PET-OMAD-S (machine-learned potential) run on ZrTaV4 (space group I212121) finished: ΔE_f = 0.0 eV/atom
DFT-r2SCAN run on Ba2Mg7F18 (space group P-1) finished: B/G = 1.88, longitudinal elastic wave velocity (v_l) = 5.81 km s⁻¹, shear-wave speed c_s = 3.24 km s⁻¹, Debye sound velocity v_D = 3.61 km s⁻¹, T_D = 467 K, minimum phonon thermal conductivity = 1.3 W/(m K)